DFT results

| Formula | Symmetry | Method | Result |
|---|---|---|---|
| Sc2SeTe | R3m | optPBE-vdW | volume of the conventional unit cell (hexagonal axes, 12 atoms) 282.3 Å³ |
| BaPb2P2 | R-3m | DFT-r2SCAN | unit-cell volume (hexagonal axes) 470.1 Å³; number of atoms in the cell 15 |